DFT results

[r2SCAN+U] CaMnF₄ [C2/c]: bulk over shear modulus = 2.16, longitudinal sound speed = 5.69 km/s, transverse sound speed = 3.04 km/s, mean sound speed = 3.40 km/s, Debye temperature = 430 K, minimum lattice thermal conductivity = 1.2 W/(m K)
[r2SCAN+rVV10] Rb2Mn3S4 [Ibam]: bulk over shear modulus = 1.72, longitudinal sound speed = 4.02 km/s, transverse sound speed = 2.30 km/s, mean sound speed = 2.55 km/s, Debye temperature = 264 K, minimum lattice thermal conductivity = 0.58 W/(m K)
[r2SCAN] GdTa7O19 [P-6c2]: bulk over shear modulus = 3.81, longitudinal sound speed = 5.64 km/s, transverse sound speed = 2.49 km/s, mean sound speed = 2.81 km/s, Debye temperature = 361 K, minimum lattice thermal conductivity = 1.1 W/(m K)
[r2SCAN] RhPd₄Al₅ [P4/mmm] (remark: metallic, and in good metals electrons carry most of the heat): bulk over shear modulus = 3.12, longitudinal sound speed = 5.70 km/s, transverse sound speed = 2.70 km/s, mean sound speed = 3.04 km/s, Debye temperature = 375 K, minimum lattice thermal conductivity = 1.1 W/(m K)